Calculated properties

Calculations on NiMnF₆ in No. 12 with r²SCAN+U yield a cell volume V (16 atoms) of 196.3 Å³.
With DFT (r2SCAN), we obtain for TaNbFe in No. 74 a cell volume (12 atoms) of 186.4 Å³.
With r²SCAN+U, we obtain for Ag₅CoF₈ in No. 82 a unit cell volume (Z = 2) of 365.4 Å³.
Calculations on In₃BP₄ in No. 115 with revTPSS yield a unit-cell volume (8 atoms) of 174.2 Å³.
With MACE-MPA-0 (machine-learned potential), we obtain for VSnO₂ in No. 166 a unit cell volume (hexagonal axes, Z = 3) of 169.4 Å³.
With PBEsol+D3, we obtain for Cs2SrCdBi2 in P-4m2 a volume of the unit cell (6 atoms) of 244.4 Å³.
Calculations on BaHfSiO₅ in No. 2 with DFT (r2SCAN) yield a cell volume (Z = 2) of 217.3 Å³.
With Tersoff (force field), we obtain for ordered Si₀.₃₇₅Ge₀.₆₂₅ in No. 215 a conventional cell volume (8 atoms) of 172.8 Å³.